Calculated properties

crystal & symmetry & system & method & remark & result \\
\hline
TaPd2 contact on Ge(110) & - & - & r2SCAN with HSE06 band edges & this method failed its lab check & electron barrier 0.60 eV; hole barrier 0.05 eV \\
C2H9Ag2N2S3Sb & Pc, No. 7 & - & r2SCAN+rVV10 & - & shear modulus 10.8 GPa; Young's modulus 28.7 GPa; Poisson ratio 0.32; density 3.50 g/cm³; hydrostatic bulk modulus 26.3 GPa; universal anisotropy index 0.55 \\
WO3 & P2_12_12_1, No. 19 & T = 300 K & DFT (r2SCAN) & - & lattice thermal conductivity within one 100 nm grain (a) 6.7 W/(m K); lattice thermal conductivity within one 100 nm grain (b) 8.1 W/(m K); lattice thermal conductivity within one 100 nm grain (c) 4.4 W/(m K) \\
RbFr2Br3 & P-3m1, No. 164 & - & r2SCAN+rVV10 shifted to the HSE06 gap & - & refractive index at 589 nm (across c) 1.66; refractive index at 589 nm (along c) 1.67 \\